Simulation summary

Q: What does r2SCAN+rVV10 give for cubic LaS(100) covered by cubic TiC(100)?
A: The work of separation (WoS) is 1.46 J m-2, the minimum interfacial distance is 2.63 Å and the ΔΦ (TiC relative to LaS) is 2.57 eV.

Task: estimate the r2SCAN+rVV10 result for cubic PbS(100) covered by cubic SrS(100).
Answer: work of separation (WoS) 0.929 J m-2 and minimum interfacial distance 2.98 Å

Q: What does r2SCAN+rVV10 give for hexagonal WS2(0001) covered by cubic CaF2(111)?
A: The work of separation (WoS) is 0.248 J m-2, the minimum interfacial distance is 2.98 Å and the interface dipole barrier is 0.132 eV.

Task: estimate the r2SCAN+rVV10 result for monoclinic MgWO4(11-1) covered by cubic CaO(100), fit 2.
Answer: work of separation (WoS) 1.00 J m-2, minimum interfacial distance 1.96 Å and interface dipole barrier -2.55 eV